Compound	Functional	Volume of the conventional unit cell [Å³]	Number of formula units Z
SC16 GaAs	GFN1-xTB (tight binding)	353.3	8